Calculated properties

## tetragonal In2CuLiSe4 (space group I-4)
r²SCAN+rVV10 results
unit cell volume: 398.7 Å³
number of atoms in the cell: 16
volume per atom: 24.92 Å³

## orthorhombic Mn4CrC3 (space group Cmcm)
r2SCAN results
unit cell volume: 315.5 Å³
number of atoms in the cell: 32
volume per atom: 9.860 Å³

## tetragonal SnCuBaGe2 (space group I4mm)
HISS results
unit cell volume (Z = 2): 231.7 Å³

## triclinic CrNa2I6O18 (space group P-1)
PBE+U results
unit cell volume: 412.0 Å³
number of atoms in the cell: 27

## trigonal Au2Pd2Mo (space group P-3m1)
OFR2 results
unit cell volume (Z = 1): 79.05 Å³
volume per atom: 15.81 Å³

## monoclinic TaPb2LaO6 (space group C2/m)
PBE results
unit cell volume (20 atoms): 318.0 Å³

## triclinic CsGeTaS5 (space group P-1)
r2SCAN results
unit cell volume (Z = 2): 447.5 Å³
volume per atom: 27.97 Å³

## monoclinic PuMgNa2Cl8 (space group P2/m)
r²SCAN+rVV10 results
unit cell volume (Z = 1): 305.4 Å³
volume per atom: 25.45 Å³

## trigonal Sn5SSe8Te (space group P3m1)
rev-vdW-DF2 results
unit cell volume: 397.1 Å³
number of atoms in the cell: 15

## InAlSn (space group P63/mmc)
r2SCAN results
unit cell volume: 144.5 Å³
number of atoms in the cell: 6

## monoclinic PbSnTl2Se3 (space group Cm)
HSE06 results
unit cell volume (Z = 2): 440.0 Å³
volume per atom: 31.43 Å³

## monoclinic Cu2SiSe3 (space group Cc)
r2SCAN results
unit cell volume: 496.1 Å³
number of atoms in the cell: 24